DFT (LDA) predicts that Ru5 Ta1 in P-62m has a volume of the unit cell of 82.44 Å³ and a number of atoms in the cell of 6.
r2SCAN+rVV10 predicts that Cs2 P2 S6 in Immm has a cell volume (20 atoms) of 587.8 Å³.
r2SCAN+rVV10 predicts that zirconium(III) nitride in P63/mmc has a unit cell volume (4 atoms) of 47.96 Å³.
DFT (PBEsol) gives Ni2 Pt1 in P2/m a unit cell volume (Z = 2) of 72.66 Å³.
MACE-MPA-0 (machine-learned potential) predicts that manganese distannide in I4/mcm has a unit cell volume of 242.6 Å³ and a number of formula units Z of 4.
PET-MAD-S 1.6 (machine-learned potential) gives Au1 Cu5 in C2/m a unit cell volume of 151.6 Å³ and a number of atoms in the cell of 12.
PET-OMAD-S (machine-learned potential) gives Cd1 Te2 Zn1 in P-4m2 a unit cell volume (4 atoms) of 124.1 Å³.
DFT (PBEsol) gives As2 Ba1 Cu4 in Cmmm a unit-cell volume of 248.2 Å³ and a number of formula units Z of 2.